Computed values

IrSi2 (Cmce) by DFT-r2SCAN → volume 15 Å³ per atom
Gd2Li2In (P4/mbm) by HSE12s → magnetic moment 3.3 μB per atom
ScVSbO6 (C2/c), 121Sb Mössbauer spectrum by DFT-r2SCAN → isomer shift against InSb (Sb) 7.79 mm/s, quadrupole coupling (Sb) 3.23 mm/s, field gradient Vzz (Sb) -7.38 ×10²¹ V/m², field gradient's asymmetry (Sb) 0.66
Ba3ScTe5 (P63/mcm) by r²SCAN + SOC (remark: The undoped crystal's own electrons and holes change the coefficient by 10 μV/K or more up to 10²⁰ per cm³ at 300 K, up to 10²¹ at 600 K and up to 10²¹ at 900 K, and the second set's often at heavier doping and lower temperature too. Those values, of which some even have their sign reversed, hang on the overlap, and on giving electrons and holes the same relaxation time. r2SCAN can close a real gap. HSE06 gives these bands no gap) → undoped Seebeck coefficient (a, 300 K) -63 μV/K, undoped Seebeck coefficient (a, 600 K) -64 μV/K, undoped Seebeck coefficient (a, 900 K) -55 μV/K, undoped Seebeck coefficient (c, 300 K) -4 μV/K, undoped Seebeck coefficient (c, 600 K) 0 μV/K, undoped Seebeck coefficient (c, 900 K) 4 μV/K
amorphous Ge38Sb25Se37 by r²SCAN+rVV10 (remark: a learned potential made the glass; this method failed its lab check; its conductivities tend to be low) → Allen-Feldman thermal conductivity (600 K) 0.183 W/(m K)
Ga2GeO5 (P21/m), temperature: 300 by Boltzmann equation in PET-MAD, on a structure that the potential relaxed and DFT didn't → share of the lattice thermal conductivity that is tunnelling between modes at 300 K by the Boltzmann equation in a learned potential 15.05 %, share of the heat-carrying phonons' scattering that is by four-phonon collisions at 300 K by the Boltzmann equation in a learned potential 18.3 %, free path beyond which half of the heat is carried at 300 K by the Boltzmann equation in a learned potential 7.8 nm, lattice thermal conductivity along a at 300 K by the Boltzmann equation in a learned potential 1.93 W/(m K), lattice thermal conductivity along b at 300 K by the Boltzmann equation in a learned potential 5.80 W/(m K), lattice thermal conductivity along c at 300 K by the Boltzmann equation in a learned potential 2.31 W/(m K)
Fe3CoSi4 (P21) by DFT-r2SCAN → shear modulus 152 GPa, Young's modulus 369 GPa
FeCoP (P4/nmm) by DFT-r2SCAN → resistivity times mean free path along worst axis 27.5 ×10⁻¹⁶ Ω m²
Y2VCo2 (Immm) by DFT-PBEsol → volume 17 Å³ per atom
PrCd2 (P6/mmm) by DFT-r2SCAN (remark: doubtful: it relaxed to a cell whose proportions differ from the given one's by over 8%) → density of states within about 0.2 eV of the Fermi level 1.300 states/eV per atom, mean Fermi velocity 2.242 10⁵ m/s, spin polarisation near the Fermi level 70.08 %, largest spin moment on one atom 2.275 μB
FeSi3 (P21/m) by DFT-r2SCAN → mean interband ε2 from 800 to 2500 nm 14
ThPtSn (F-43m) by DFT-r2SCAN → electrons per atom (filled shells, Sn 5s) 1.4, band centre from the valence band top (filled shells, Sn 5s) -7.09 eV, electrons per atom (filled shells, Sn 5p) 2.8, band centre from the valence band top (filled shells, Sn 5p) -2.05 eV
K4CdAs2 (R-3m) by r²SCAN+rVV10 → energy above hull 0.0 meV/atom, cohesive energy 2.12 eV/atom, density 2.64 g/cm³
Sc4BiSb3Se4 (I4mm) by DFT-PBEsol (remark: without LO-TO splitting) → highest zone-center phonon 251 cm⁻¹
Ca2Pd2Al (C2/c), (001) surface, ending in half a plane of Al over Ca by DFT-r2SCAN → mean surface energy 1.13 J/m², mean tensile surface stress averaged over directions 1.1 N/m
LaRhH2 (P4/mmm) by DFT-r2SCAN → reflectance (450 nm) 37 %, reflectance (550 nm) 39 %, reflectance (633 nm) 46 %, reflectance (650 nm) 46 %